Calculations on C₆H₄N₃NaO₃S (No. 14) with r2SCAN+rVV10 yield an energy above hull of 307 meV/atom, a cohesive energy of 4.94 eV/atom and a density of 1.75 g/cm³.
With r2SCAN, we obtain for PdLaSbO₆ (No. 149) an energy above hull of 0.0 meV/atom, a cohesive energy of 4.98 eV/atom, a density of 6.19 g/cm³ and a formation energy with spin-orbit coupling of -1.906 eV/atom.
With r2SCAN+U, we obtain for UZnF₆ (No. 12) an energy above hull of 63 meV/atom and a density of 5.01 g/cm³.
Calculations on SrB₂Se₄ (No. 9) with r2SCAN yield an energy above hull of 35 meV/atom, a cohesive energy of 4.27 eV/atom and a density of 4.27 g/cm³.
With r2SCAN+rVV10, we obtain for Y₂SrS₄ (No. 227) an energy above hull of 107 meV/atom, a cohesive energy of 5.65 eV/atom and a density of 3.31 g/cm³. Experiment gives Y2SrS4 (Th3P4 type, I-43d) a density of 4.25 g/cm³ (X-ray density).
With r2SCAN+U+rVV10, we obtain for MnBC₅O₅Cl₂ (No. 43) an energy above hull of 664 meV/atom and a density of 2.02 g/cm³.
Calculations on PaSrS₃ (No. 62) with r2SCAN yield an energy above hull of 16 meV/atom, a cohesive energy of 5.55 eV/atom and a density of 5.53 g/cm³.
Calculations on BeBiCsCl₆ (No. 143) with r2SCAN+rVV10 yield an energy above hull of 86 meV/atom, a cohesive energy of 3.28 eV/atom, a density of 3.51 g/cm³ and a formation energy with spin-orbit coupling of -1.568 eV/atom.